Simulation summary

formula; space group; system; method; remark; result
orthorhombic Sc6Zn2Al; Immm; -; DFT (r2SCAN); -; "mean Bader charge (Sc) 1.08 e; mean Bader charge (Zn) -1.95 e; mean Bader charge (Al) -2.57 e"
P-AuBr (001) on a tetragonal Ca4Sb2O (001) substrate; -; -; r2SCAN+rVV10 with HSE06 band edges; -; "valence offset (film less substrate) -1.49 eV; conduction offset (film less substrate) -0.35 eV"
a-Sb-Se-As (39 at.% Se and 11 at.% As, balance Sb); -; -; r2SCAN+rVV10; a learned potential made the glass; "harmonic heat capacity (500 K) 0.247 J/(g K); harmonic heat capacity (600 K) 0.248 J/(g K)"
tetragonal Pb4SSe2Te; P4/mmm; +0.5% biaxial strain parallel to (001); DFT (LDA); -; "energy relative to the unstrained cell 0.679 meV/atom; mean in-plane stress, positive in tension 0.781 GPa"
CaPt2B; P6222; -; DFT (r2SCAN); -; "permittivity at 633 nm (ε1) 1.3; permittivity at 633 nm (ε2) 22"
rhombohedral Li2TlCeBr6; R3; -; r2SCAN+U; -; "energy above hull 50 meV/atom; density 4.55 g/cm³"
tetragonal Li2CaSiSe4; I-42m; -; DFT (r2SCAN); -; "field gradient Vzz (Li) 0.186 ×10²¹ V/m²; field gradient's asymmetry (Li) 0.00; quadrupole coupling size (Li) 0.180 MHz; highest NQR line (Li) 0.090 MHz; field gradient Vzz (Ca) -0.91 ×10²¹ V/m²; field gradient's asymmetry (Ca) 0.00"
trigonal PbRu2O6; P-31m; -; DFT (r2SCAN); -; formation energy -1.2 eV/atom
NaTa3O8; Ibam; Na on Ta's site, site 8j at 0.24 0.26 0; r2SCAN with HSE06 band edges; -; "unpaired electrons (charge -2) 0.00; unpaired electrons (charge -4) 0.00"
Li2SrTa2O7; Cmcm; -; DFT (r2SCAN); -; "energy above hull 0.0 meV/atom; cohesive energy 6.45 eV/atom; density 6.78 g/cm³; formation energy with spin-orbit coupling -3.048 eV/atom"
monoclinic Li2SnO3; C2/c; -; G0W0 with the Bethe-Salpeter equation (from r2SCAN); -; "energy of the lowest direct exciton by G0W0 and the Bethe-Salpeter equation 5.62 eV; computed binding energy of the exciton that the optical gap counts 0.53 eV"
hexagonal TaRu3; P6_3/mmc; -; DFT (r2SCAN); -; resistivity times mean free path along worst axis 10.4 ×10⁻¹⁶ Ω m²
orthorhombic CuCoSnS4; Imma; -; DFT (r2SCAN); -; static dielectric constant 15
ScRh3B2; P6/mmm; -; DFT (PBEsol); -; lowest optical phonon at the zone centre (negative if imaginary) -38.20 cm⁻¹
a-As-Se-Ge (35 at.% Se and 20 at.% Ge, balance As); -; -; r2SCAN+rVV10; a learned potential made the glass; "mean Born charge (As) 0.22 e; mean Born charge (Ge) 2.13 e; mean Born charge (Se) -1.46 e"
rhombohedral K3SbSeS3; R3c; -; r2SCAN+rVV10; -; isochoric specific heat at 298 K 0.454 J/(g K)